Computed values

orthorhombic CaSnO₃ / r2SCAN+rVV10 / unit cell volume (Z = 4) 245.3 Å³